When Ga5 Mg4 Sn1 in #123 is calculated with r²SCAN, the position of the reflectivity dip is 630 nm and the reflectance R(λ_dip) is 83 %. We ran r²SCAN on ordered LaPd2Ga0.5Al1.5 in #115 and found that its position of the reflectivity dip is 390 nm and its reflectance R(λ_dip) is 32 %. When Al1 Fe4 Ti1 in #216 is calculated with r²SCAN, the position of the reflectivity dip is 410 nm and the reflectance R(λ_dip) is 52 %. We ran r²SCAN on SrPtAl4 in Cmcm and found that its position of the reflectivity dip is 510 nm and its reflectance R(λ_dip) is 55 %. We ran r²SCAN on Cu3 Mg1 Sc2 in #164 and found that its position of the reflectivity dip is 490 nm and its reflectance R(λ_dip) is 34 %. When Eu2 Ge3 Li1 in #58 is calculated with r²SCAN, the position of the reflectivity dip is 660 nm and the reflectance R(λ_dip) is 39 %. When VIrGe in P-6m2 is calculated with r²SCAN, the position of the reflectivity dip is 550 nm and the reflectance R(λ_dip) is 49 %. We ran r²SCAN on BaPd4Sn12 in Im-3 and found that its position of the reflectivity dip is 640 nm and its reflectance R(λ_dip) is 64 %.